First-principles data

Task: estimate the MS1 result for Rh3Mg2In (No. 164).
Answer: conventional cell volume (6 atoms) 91.71 Å³

Task: estimate the r2SCAN result for ε-manganese.
Answer: volume of the unit cell 20.84 Å³ and number of atoms in the cell 2

Task: estimate the BLYP result for delta-tantalum nitride.
Answer: unit-cell volume (8 atoms) 89.36 Å³ and volume per atom 11.17 Å³

Q: What does r²SCAN+rVV10 give for Sn2(S2)(P2S6)2 (No. 139)?
A: The volume of the conventional unit cell (Z = 2) is 1297 Å³ and the volume per atom is 32.42 Å³.

Task: estimate the PET-OMat-S (machine-learned potential) result for TaW5Mo2 (No. 139).
Answer: cell volume V (Z = 2) 260.6 Å³ and volume per atom 16.29 Å³

Q: What does r²SCAN+rVV10 give for CsScPt3 (No. 164)?
A: The cell volume V (10 atoms) is 343.2 Å³.

Task: estimate the PBEsol+D3(BJ) result for ordered Cd0.5Zn0.5Te (No. 122).
Answer: unit cell volume 476.4 Å³, number of atoms in the cell 16 and volume per atom 29.77 Å³

Q: What does r2SCAN give for TaRu2Au (No. 123)?
A: The unit-cell volume is 60.52 Å³ and the number of formula units Z is 1.

Q: What does SevenNet-l3i5 (machine-learned potential) give for Sc2AsO2 (No. 139)?
A: The cell volume V is 148.2 Å³ and the number of formula units Z is 2.

Q: What does r2SCAN give for SrZn2O3 (No. 71)?
A: The unit cell volume is 147.7 Å³, the number of atoms in the cell is 12 and the volume per atom is 12.31 Å³.

Q: What does r2SCAN give for Na3Dy2(BO3)3 (No. 5)?
A: The cell volume is 374.3 Å³ and the number of formula units Z is 2.

Q: What does PBEsol give for FePt2Ni (P4/mmm)?
A: The volume of the unit cell (4 atoms) is 52.72 Å³ and the volume per atom is 13.18 Å³.

Task: estimate the r2SCAN result for HfP (hafnium phosphide) (No. 225).
Answer: cell volume (8 atoms) 142.7 Å³

Q: What does rev-vdW-DF2 give for ZrSn2S6 (No. 163)?
A: The volume of the unit cell (18 atoms) is 417.3 Å³ and the volume per atom is 23.18 Å³.

Task: estimate the PBE+U result for MgMnGeO4 (Pnma).
Answer: cell volume 337.1 Å³ and number of formula units Z 4

Task: estimate the SevenNet-0 (machine-learned potential) result for NbTi2SnO8 (Imm2).
Answer: unit cell volume (Z = 2) 278.9 Å³

Task: estimate the PET-OMat-S+D3(BJ) (machine-learned potential) result for Ba3GaN3 (No. 176).
Answer: conventional cell volume (14 atoms) 319.3 Å³

Q: What does r²SCAN+rVV10 give for Tl2PoI6 (Fm-3m)?
A: The unit cell volume is 1517 Å³ and the number of atoms in the cell is 36.

Q: What does HSE06 give for Sc2HfIr3 (No. 10)?
A: The unit cell volume is 101.0 Å³ and the number of formula units Z is 1.

Q: What does r2SCAN give for FeRuOs4 (P-6m2)?
A: The cell volume (Z = 1) is 81.84 Å³.

Q: What does r²SCANh give for In6Ga7SbP14 (No. 146)?
A: The volume of the conventional unit cell (hexagonal axes) is 1940 Å³ and the number of formula units Z is 3.

Task: estimate the r2SCAN result for CsMn2Zn2As3 (No. 99).
Answer: cell volume V 188.2 Å³ and number of atoms in the cell 8

Task: estimate the r2SCAN result for HoB12 (holmium dodecaboride) (No. 225).
Answer: unit cell volume 417.8 Å³ and number of formula units Z 4

Q: What does HSEsol give for Tl8ZnSn7P8S32 (P1)?
A: The cell volume is 1376 Å³ and the number of atoms in the cell is 56.